DFT results

r2SCAN run on rhombohedral SrPtAuIn (R3m, no. 160) finished: number of 5p electrons per indium atom in filled states = 2.4, occupied In 5p band center relative to the Fermi level = -3.14 eV
r2SCAN run on Ge5SSeTe3 (Cm) finished: lowest q = 0 optical phonon frequency ν_opt (minus sign if imaginary) = 38.92 cm⁻¹
r2SCAN run on Y12Cu6Sn (Im-3) finished: real permittivity ε′ at 633 nm = 0.84, imaginary permittivity ε″ at 633 nm = 17
r2SCAN run on monoclinic Mg3SeS2 (Cc, no. 9) finished: density of states effective mass for electrons = 0.26 mₑ, CB effective density of states at 300 K = 3.3e+18 cm^-3, energy separation to the next conduction band = 1.48 eV, effective mass of holes = 1.7 mₑ, mh* (DOS) = 4.5 mₑ, effective density of states for holes at T = 300 K = 2.4e+20 cm^-3
TASK run on orthorhombic CBrN (Pmmn, no. 59), under 1.5 GPa pressure finished: directionally averaged hole effective mass (harmonic mean) = 1.658 mₑ
r2SCAN run on monoclinic Sb3O4Cl (P2/c, no. 13) finished: Bader partial charge averaged over Sb sites = 1.97 e, Bader partial charge averaged over O sites = -1.30 e, Bader partial charge averaged over Cl sites = -0.74 e
HSE06 run on orthorhombic BiO(IO3) (Pca2_1, no. 29) finished: theoretical lowest direct bandgap = 3.81 eV, theoretical electronic band gap Eg with SOC included = 3.30 eV, theoretical smallest direct gap including spin–orbit coupling (SOC) = 3.55 eV; vs experiment: optical gap = 3.2 eV (powder, indirect, hydrothermal 24 h, 30 nm crystallites, diffuse reflectance Tauc plot)
r2SCAN run on ZrCo3B (Pm-3m) finished: Bader partial charge averaged over Zr sites = 1.68 e, Bader partial charge averaged over Co sites = -0.37 e, Bader partial charge averaged over B sites = -0.57 e
r2SCAN run on orthorhombic BaRu2O6 (Pbam, no. 55) finished: E above hull = 62 meV/atom, cohesion energy = 5.12 eV per atom, density = 6.22 g/cm³
r2SCAN+rVV10 run on triclinic C9H9CuNO2S (P-1, no. 2) finished: second-order elastic constant C11 = 21.1 GPa, second-order elastic constant C12 = 11.2 GPa, second-order elastic constant C13 = 10.9 GPa, second-order elastic constant C22 = 17.3 GPa, second-order elastic constant C23 = 8.0 GPa, second-order elastic constant C33 = 29.5 GPa
LDA run on KCu4Bi3 (P4/mmm) (remark: doubtful: it includes the strain energy of another functional's geometry) finished: E_form = 0.1 eV per atom
r2SCAN run on rhombohedral BaCaBi4O8 (R3m, no. 160) finished: r2SCAN gap without SOC = 1.59 eV
r2SCAN run on monoclinic SrMnGe2 (P2_1/m, no. 11) finished: mean atomic volume = 22 Å3/atom
r2SCAN run on cubic ZnTi2Se4 (Fd-3m, no. 227) finished: interband part of Im ε(ω) at a photon energy of 3 eV = 6.4, interband part of Im ε(ω) at a photon energy of 5 eV = 11
r2SCAN run on tetragonal Cd2SnSiP4 (I-4, no. 82) finished: magnetic moment per atom = 0.0 μB per atom
HSE06 run on monoclinic Ag5Ni2F12 (C2/m, no. 12) finished: ε∞ = 3.59, index of refraction = 1.90, birefringence = 0.333, reflectivity below the band gap = 0.096, clamped-ion polarisability = 29.1 Å³ per formula unit